DFT results

At the r²SCAN+rVV10 level, RbAgBi2Br8 (P-1) shows a layer thickness between outermost nuclei of 3.42 Å, a layer spacing in the crystal of 6.11 Å and a shortest contact between layers of 3.75 Å.

At the r²SCAN+U+rVV10 level, CuMn2O6 (P-31m) shows a volume of 10.3 Å³/atom.